First-principles data

tetragonal Cd₂SnSiP₄ (I4̄) / DFT-r2SCAN / volume of the unit cell: 373.1 Å³ / number of formula units Z: 2 / volume per atom: 23.32 Å³
orthorhombic YMoO₃ (Pnma) / r2SCAN+U / volume of the unit cell: 247.4 Å³ / number of atoms in the cell: 20
orthorhombic Sr₂Ag₂AsPO₈ (Amm2) / r2SCAN0+SOC / volume of the unit cell (28 atoms): 405.1 Å³ / volume per atom: 14.47 Å³
monoclinic Zn₃O(SO₄)₂ (zinc oxysulfate) (P2₁/m) / DFT-r2SCAN / volume of the unit cell: 345.2 Å³ / number of atoms in the cell: 28
rhombohedral Pb₂CGe (R3m) / DFT-PBEsol / volume of the unit cell (hexagonal axes): 297.3 Å³ / number of atoms in the cell: 12 / volume per atom: 24.77 Å³
monoclinic CuFe₂Se₄ (C2/m) / DFT-PBEsol / volume of the unit cell: 227.2 Å³ / number of atoms in the cell: 14
tetragonal Ge (germanium) (I4₁/amd) / DFT-PBEsol / volume of the unit cell (4 atoms): 93.95 Å³ / volume per atom: 23.49 Å³
orthorhombic AlAsO₄ (aluminum arsenate) (Cmmm) / DFT-r2SCAN / volume of the unit cell (Z = 2): 107.4 Å³
rhombohedral Bi₂AlGaO₆ (R3) / DFT-PBEsol / volume of the unit cell (hexagonal axes, 30 atoms): 344.2 Å³
cubic diamond (carbon) / DFT-PBEsol / volume of the unit cell: 45.83 Å³ / number of atoms in the cell: 8 / volume per atom: 5.729 Å³
monoclinic HfZrSb (C2/c) / MACE-MPA-0 (machine-learned potential) / volume of the unit cell (24 atoms): 535.6 Å³
orthorhombic Sc₆O (Pnma) / DFT-r2SCAN / volume of the unit cell (Z = 4): 585.8 Å³ / volume per atom: 20.92 Å³
orthorhombic KTlHgSe₂ (Pccm) / r2SCAN+rVV10 / volume of the unit cell: 415.0 Å³ / number of atoms in the cell: 10
La2TiRh4Si3 (P-4m2) / DFT-r2SCAN / volume of the unit cell: 179.0 Å³ / number of atoms in the cell: 10
tetragonal Na₄UO₅ (I4/m) / SevenNet-0+D3(BJ) (machine-learned potential) / volume of the unit cell (20 atoms): 260.1 Å³
fluorite-type barium chloride / TPSS / volume of the unit cell: 397.5 Å³ / number of atoms in the cell: 12 / volume per atom: 33.12 Å³
monoclinic Ag₃Al₅ (P2/m) / rev-vdW-DF2 / volume of the unit cell (Z = 1): 133.5 Å³
Cs2Cu2NpTe4 (C2/m) / r2SCAN+rVV10 / volume of the unit cell (Z = 2): 592.4 Å³
Y3In2Al (P4/mmm) / DFT-PBEsol / volume of the unit cell: 147.0 Å³ / number of formula units Z: 1 / volume per atom: 24.50 Å³
hexagonal AcAl₃ (P6₃/mmc) / DFT-r2SCAN / volume of the unit cell: 195.1 Å³ / number of formula units Z: 2
W2Mn3Si (P63/mmc) / DFT-PBE / volume of the unit cell: 152.6 Å³ / number of formula units Z: 2
tetragonal SrCa₃Zn₂ (P4mm) / DFT-r2SCAN / volume of the unit cell: 192.0 Å³ / number of atoms in the cell: 6 / volume per atom: 32.00 Å³
orthorhombic NbPt₂ (Immm) / optB88-vdW / volume of the unit cell: 97.19 Å³ / number of atoms in the cell: 6
anti-CdI2-type dititanium oxide / DFT-r2SCAN / volume of the unit cell (3 atoms): 36.32 Å³